Within r²SCAN, zinc platinum fluoride (ZnPtF6) (R-3) is found to have a bulk modulus K of 42 GPa.

lanthanum rhodium germanide (LaRhGe) (P2_1/c) was studied in r²SCAN, where its bulk modulus K equals 80 GPa.

Within MACE-MPA-0 (machine-learned potential), Ti2Pt3 (C2/m) is found to have a bulk modulus K of 206 GPa.

K2TeBr4 (I4/mmm) was studied in GGA-PBEsol, where its bulk modulus K equals 11 GPa.

Within PET-MAD-S 1.6 (machine-learned potential), ordered SnS0.4Se0.2Te0.4 (R-3m) is found to have a bulk modulus K of 45 GPa.

IrSbTe (P2_1/c) was studied in GGA-PBEsol, where its bulk modulus K equals 132 GPa.

rubidium barium tantalum oxide (RbBa2Ta3O10) (P4/mmm) was studied in r2SCAN+rVV10, where its bulk modulus K equals 108 GPa.

the Hf-Nb-Ru compound Hf3Nb5Ru4 (I4/mmm) was studied in MACE-MPA-0 (machine-learned potential), where its bulk modulus K equals 212 GPa.

V (Pm-3n) was studied in r2SCAN+rVV10, where its bulk modulus K equals 195 GPa. In the lab, V (Im-3m) shows a bulk modulus of 157 GPa (adiabatic).

magnesium vanadium oxide (Mg4VO5) (I4/m) was studied in GGA-PBEsol (remark: not the ground state), where its bulk modulus K equals 166 GPa.

Within r²SCAN, barium iridium gallium boride (BaIr2Ga2B) (P4/mmm) is found to have a bulk modulus K of 94 GPa.

rocksalt AgBr (Fm-3m) was studied in optB86b-vdW, where its bulk modulus K equals 47 GPa. Experiment gives it a bulk modulus of 40.7 GPa (298 K, adiabatic).